First-principles data

GGA-PBEsol predicts that a (110)-oriented Ga2GeSe surface [#122] (10.1 Å film) has a surface electron affinity of 4.2 eV.

HSE predicts that the (100) surface of VWO4 [I41md] (ending in O over VWO2, from the bulk band edges) has a surface electron affinity of 4.4 eV.

r2SCAN+rVV10 predicts that a (101)-oriented C12H12Dy2N2O16 surface [#2] (top layer a half layer of H, then O, from the bulk band edges) (remark: 4f levels left out) has a surface electron affinity of 3.4 eV.

WC gives a (001)-oriented KAt surface [#225] (14.4 Å film) a surface electron affinity of 2.4 eV.

HSE gives a (100)-oriented half-Heusler TiPtSn surface [#216] (top layer Pt, then TiSn, from the bulk band edges) a surface electron affinity of 3.7 eV.

HSE gives a (0001)-oriented GaS surface [#160] (top layer S, then Ga, from the bulk band edges) a surface electron affinity of 3.8 eV.

r²SCAN predicts that a (010)-oriented PdAu2F8 surface [#14] (top layer F, then Au, from the bulk band edges) has a surface electron affinity of 7.2 eV.

HSE predicts that the (010) surface of CaPb2UO6 [P21/c] (ending in O over O, from the bulk band edges) has a surface electron affinity of 3.1 eV.